DFT results

| crystal | space group | functional | result |
|---|---|---|---|
| CoLi₂O₁₂P₄ | C2/c, No. 15 | r²SCAN+U | absolute value of the nuclear quadrupole coupling constant of cobalt 99.6 MHz; highest Co NQR frequency 21.1 MHz |
| CaHf₂N₃ | P6₃/mmc, No. 194 | DFT (r2SCAN) | absolute value of the nuclear quadrupole coupling constant of hafnium 350 MHz; highest Hf NQR frequency 74.9 MHz |
| Gd(SO4)(OH) | P21/c | DFT (r2SCAN) | absolute value of the nuclear quadrupole coupling constant of hydrogen 0.280 MHz; highest H NQR frequency 0.211 MHz; sulfur electric field gradient (Vzz) 1.66 ×10²¹ V/m²; electric field gradient asymmetry η at the sulfur nucleus 0.47; absolute value of the nuclear quadrupole coupling constant of sulfur 2.78 MHz; highest S NQR frequency 1.44 MHz |
| CsK2AgBr4 | Cmcm | r²SCAN+rVV10 | absolute value of the nuclear quadrupole coupling constant of potassium 0.876 MHz; highest K NQR frequency 0.441 MHz; silver electric field gradient (Vzz) -0.52 ×10²¹ V/m²; electric field gradient asymmetry η at the silver nucleus 0.57 |